Simulation summary

BaPtAlIn in Cm
functional: HSE
computed band-gap energy: 0.00 eV